Hf3NiIr2ZnAl2 (Amm2); DFT-r2SCAN; magnitude of the Zn quadrupole coupling constant 7.00 MHz; highest ν_NQR(Zn) 2.10 MHz; electric field gradient Vzz at Al 0.88 ×10²¹ V/m²; EFG asymmetry parameter η at the Al site 0.47; magnitude of the Al quadrupole coupling constant 3.11 MHz; highest ν_NQR(Al) 0.898 MHz
Sr2Mg2O(BO3)2 (R-3m); DFT-HSE06; computed bandgap energy 3.79 eV
V6RhGa (Pm-3); DFT-r2SCAN; NN V–V separation 2.35 Å; closest V–Rh contact distance 2.65 Å; closest V–Ga contact distance 2.66 Å
Sc4ZnN3 (P6_3/mmc); rVV10; density of states N(E) averaged over approximately EF ± 0.4 eV 0.409 states/eV per atom
C14H14N4O2 (P-1); r2SCAN+rVV10; energy above the hull (EAH) 200 meV atom⁻¹; cohesion energy 5.01 eV per atom; density ρ 1.49 g cm⁻³
Ba2GaBi5 (I4mm), neutral N_i center, 32-atom cell; DFT (LDA); density of states N(E) averaged over approximately EF ± 0.4 eV 0.468 states/eV per atom
hexagonal Gd2O3 (P-3m1), (0001) surface, ending in O over Gd, from the bulk band edges; DFT-HSE06; surface ionisation energy 6.95 eV
Ag2InSiTe4 (Fmm2); r2SCAN+rVV10; electronic DOS at the Fermi energy 0.19 per eV per atom
WMoB2 (Pmc21); DFT-r2SCAN; Fermi-level DOS projected onto W 5d orbitals (per eV per W atom) 0.72; Fermi-level DOS projected onto Mo 4d orbitals (per eV per Mo atom) 0.85; Fermi-level DOS projected onto B 2p orbitals (per eV per B atom) 0.10
tungsten tetrachloride oxide (I4); r2SCAN+rVV10; conduction-band density-of-states effective mass 3.0 m_0; conduction band effective density of states Nc at 300 K 1.3e+20 cm^-3; energy distance from the lowest conduction band to the next 0.49 eV; effective mass of holes 10 m_0; hole DOS mass mdh 18 m_0; effective density of states for holes at T = 300 K 1.9e+21 cm^-3
CdZn4Se4S (R3m), bands: hse06, direction: fastest, kelvin: 300, field: 20, length: 50; ensemble Monte Carlo (on r2SCAN's valleys corrected by HSE06); average electron transit velocity for the first 50 nm traveled in a 20 kV/cm field 0.98 10⁷ cm/s; Monte Carlo electron mobility along the field 790 cm2/V·s
Ir2HfGa (I4/mmm); DFT-PBEsol; density ρ 17.08 g cm⁻³; E_hull (compound itself excluded from the hull) -4 meV atom⁻¹; density of states at the Fermi level 0.22 per eV per atom
YZr2Rh3 (P4/mmm); DFT-r2SCAN; Fermi-level DOS projected onto Y 4d orbitals (per eV per Y atom) 0.72; Fermi-level DOS projected onto Zr 4d orbitals (per eV per Zr atom) 0.76; Fermi-level DOS projected onto Rh 4d orbitals (per eV per Rh atom) 0.55
NaLi2LaAs2 (P-3m1); DFT-r2SCAN; electric field gradient Vzz at As 1.57 ×10²¹ V/m²; EFG asymmetry parameter η at the As site 0.00; magnitude of the As quadrupole coupling constant 11.8 MHz; highest ν_NQR(As) 5.89 MHz
Hf2V3Pt (R-3m), +0.75% uniaxial strain along [0001]; r2SCAN+D3(BJ); computed bandgap energy 0.00 eV
Y2Ti4O11 (C2/c); DFT-r2SCAN; computed direct band gap 3.65 eV
Li2NiO2 (Immm); DFT-PBEsol (remark: without LO-TO splitting); highest phonon wavenumber at q = 0 (without LO–TO splitting) 617 cm⁻¹
PdCuBr6 (C2/m), atomically thin sheet, 1 layer; HSE12; computed bandgap energy 1.55 eV
berlinite (AlPO4) (P3121), at 300 K; DFT-r2SCAN; CV per unit volume 1.93 MJ/(m³ K)
TlCuCd3Zn7Co2S13 (Cm); DFT-r2SCAN; maximum local magnetic moment 2.34 μB; magnetic polarization J 0.00 T; energy by which FM order is favored over the best competing order -78 meV per magnetic atom
Pb(001) on LiCl(001) (rock salt structure); r2SCAN+rVV10 (remark: this method failed a lab check: a work of adhesion's change between two substrates); work of separation (WoS) 0.23 J/m²; adhesion work (no more than twice the surface energy of the metal) 0.23 J/m²; contact angle θ 121 °
CdSn3O4 (Amm2); rVV10 (remark: without LO-TO splitting); highest phonon wavenumber at q = 0 (without LO–TO splitting) 468 cm⁻¹
CaNiTi2O6 (C2/c); r2SCAN+U; average electron effective mass 11.00 m_0
AlGa3N2As2 (P3m1); DFT-PBEsol; lowest zone-centre optic mode frequency (negative when imaginary) 46.71 cm⁻¹